- KTlSr2Br6 (R3): r2SCAN+rVV10 mean atomic volume 37.9 Å³ per atom